[DFT (PBEsol)] Li2 Se2 Si1 Te2 Zn1 (space group C2): polycrystalline transverse sound velocity = 1.782 km/s, Debye temperature from elastic wave velocities = 203.6 K
[PET-OMat-S (machine-learned potential)] Au2In5Sn3 (space group P1): polycrystalline transverse sound velocity = 1.086 km/s, Debye temperature from elastic wave velocities = 123.6 K